Computed values

rigid-ion Morse (force field) run on MgSn2O5 in Cmcm, No. 63 finished: unit cell volume = 415.6 Å³, number of formula units Z = 4
DFT-PBEsol run on zinc-blende SiGe in F-43m finished: volume of the unit cell (8 atoms) = 175.1 Å³
DFT-PBE run on CdZnS2 in P-4m2, No. 115 finished: cell volume V = 91.92 Å³, number of formula units Z = 1
r2SCAN+D3(BJ) run on Ti2Al3Pt3 in Pmmn finished: cell volume V = 239.9 Å³, number of atoms in the cell = 16, volume per atom = 14.99 Å³
DFT (LDA) run on MgSnN2 in R3m finished: conventional cell volume (hexagonal axes, Z = 3) = 164.5 Å³
DFT (LDA) run on Mn2P2O7 in P2_1/c, No. 14 (remark: not the ground state) finished: unit-cell volume = 239.4 Å³, number of formula units Z = 2
BEEF-vdW run on Pu4YCo3 in I4/mcm, No. 140 (remark: doubtful) finished: unit cell volume (32 atoms) = 690.8 Å³
DFT-PBEsol run on Ga5N4P in R3m, No. 160 finished: unit-cell volume (hexagonal axes, 30 atoms) = 386.5 Å³
DFT (r2SCAN) run on TlReO4 in Pnma, No. 62 finished: volume of the unit cell (24 atoms) = 443.0 Å³
r2SCAN+rVV10 run on Tl2HgS4 in I-4 finished: unit cell volume (Z = 2) = 366.4 Å³
DFT-PBEsol run on Bi2O2Te in I4/mmm, No. 139 finished: unit cell volume = 198.7 Å³, number of formula units Z = 2
DFT-PBEsol run on YScSb2 in R-3m, No. 166 finished: volume of the conventional unit cell (hexagonal axes) = 317.4 Å³, number of atoms in the cell = 12
DFT-PBEsol run on BaCa2ZnO4 in Cmmm, No. 65 finished: unit-cell volume (Z = 2) = 225.9 Å³
SevenNet-l3i5 (machine-learned potential) run on CdZnAl3InO8 in Cm, No. 8 finished: unit-cell volume = 316.4 Å³, number of formula units Z = 2
DFT (r2SCAN) run on LiGdW2O8 in P2/c, No. 13 finished: unit-cell volume = 296.6 Å³, number of atoms in the cell = 24
SevenNet-0 (machine-learned potential) run on NaGaHfTe4 in Cm, No. 8 finished: unit cell volume = 449.1 Å³, number of atoms in the cell = 14